Calculated properties

We ran r2SCAN+rVV10 on orthorhombic PrScS₃ (Pnma) and found that its volume of the conventional unit cell (Z = 4) is 445.8 Å³. When orthorhombic Zr₂Rh₅Ge (Pbam) is calculated with r²SCAN, the volume of the conventional unit cell (16 atoms) is 244.0 Å³ and the volume per atom is 15.25 Å³. When monoclinic ScNb₂Mn₉ (C2/m) is calculated with r²SCAN, the volume of the conventional unit cell (Z = 2) is 362.4 Å³ and the volume per atom is 15.10 Å³. We ran r²SCAN on orthorhombic Y₃Zn₉Ga₂ (Immm) and found that its volume of the conventional unit cell (Z = 2) is 495.0 Å³ and its volume per atom is 17.68 Å³. When Ta2Nb4C3 (P-3m1) is calculated with SevenNet-l3i5 (machine-learned potential), the volume of the conventional unit cell is 128.4 Å³ and the number of atoms in the cell is 9. We ran r²SCAN on cubic Mo₃Re₂C (P4₁32) and found that its volume of the conventional unit cell (24 atoms) is 328.6 Å³. We ran GGA-PBEsol on tetragonal ThSb₂ (P4/nmm) and found that its volume of the conventional unit cell is 171.3 Å³ and its number of formula units Z is 2. When hexagonal VN (P6₃/mmc) is calculated with GGA-PBEsol, the volume of the conventional unit cell (4 atoms) is 33.72 Å³. We ran r2SCAN+rVV10 on orthorhombic HgSe (Pnma) and found that its volume of the conventional unit cell (8 atoms) is 218.1 Å³ and its volume per atom is 27.26 Å³. When orthorhombic BaAu₃In₃ (Pmmn) is calculated with SevenNet-l3i5 (machine-learned potential), the volume of the conventional unit cell (Z = 2) is 352.8 Å³. We ran GGA-PBE on orthorhombic WNb₃O₈ (Pmmm) and found that its volume of the conventional unit cell is 141.7 Å³, its number of atoms in the cell is 12 and its volume per atom is 11.81 Å³. When cubic CoAuAl (F4̄3m) is calculated with PET-OMat-S (machine-learned potential) (remark: not the ground state), the volume of the conventional unit cell (12 atoms) is 207.2 Å³. When monoclinic SnGeSiN₄ (Cm) is calculated with PET-OMat-S+D3(BJ) (machine-learned potential), the volume of the conventional unit cell is 293.6 Å³ and the number of formula units Z is 4. When TaPtTe5 (Cmcm) is calculated with r2SCAN+rVV10, the volume of the conventional unit cell (Z = 4) is 790.2 Å³. We ran GGA-PBEsol on AuAg4In (Cmmm) and found that its volume of the conventional unit cell is 209.0 Å³, its number of atoms in the cell is 12 and its volume per atom is 17.42 Å³. When orthorhombic Rb₃VTeSe₃ (Pnma) is calculated with r2SCAN+rVV10, the volume of the conventional unit cell (32 atoms) is 1122 Å³.